DFT results

Ba2Ga5Sn3 intermetallic (space group C2/c) by r2SCAN (remark: metallic, and in good metals electrons carry most of the heat) → B/G 3.12, speed of longitudinal sound waves 3.30 km s⁻¹, transverse sound velocity 1.56 km s⁻¹, average speed of sound 1.76 km s⁻¹, Debye temperature (ΘD) 177 K, κL,min 0.41 W/(m K)
La4AuAl12 intermetallic (space group Im-3m) by r2SCAN (remark: metallic, and in good metals electrons carry most of the heat) → B/G 1.36, speed of longitudinal sound waves 5.41 km s⁻¹, transverse sound velocity 3.30 km s⁻¹, average speed of sound 3.64 km s⁻¹, Debye temperature (ΘD) 392 K, κL,min 0.87 W/(m K)